## ordered Lu$_2$Sn$_{0.5}$Ge$_{0.5}$Te [#82]
PBEsol results
heat of formation: -0.4 eV/atom